Task: estimate the HSE06 result for NbCl₄ (niobium tetrachloride) in C2/m, No. 12.
Answer: calculated smallest direct gap 2.05 eV

Q: What does HSE06 give for STe₂Y₂ in R3̄m, No. 166?
A: The calculated smallest direct gap is 1.76 eV.

Q: What does HSE06 give for LiZnP (lithium zinc phosphide) in F4̄3m, No. 216?
A: The calculated smallest direct gap is 2.51 eV, the ρ is 3.64 g cm⁻³ and the energy relative to the most stable decomposition products is -129 meV/atom.

Task: estimate the r2SCAN+rVV10 result for AuNaTe in Cmme, No. 67.
Answer: calculated smallest direct gap 2.16 eV

Q: What does r2SCANh give for Ba₅Nb₂O₁₁ in Cm, No. 8?
A: The calculated smallest direct gap is 4.18 eV and the ρ is 6.11 g cm⁻³.

Q: What does r2SCAN+rVV10 give for CsRhSe2 in R-3m?
A: The calculated smallest direct gap is 1.23 eV.

Q: What does HSE06 give for BaI4 in Cm?
A: The calculated smallest direct gap is 2.57 eV.

Q: What does HSE06 give for AsCuMg₄S₃ in P3m1, No. 156?
A: The calculated smallest direct gap is 1.19 eV and the ρ is 2.80 g cm⁻³.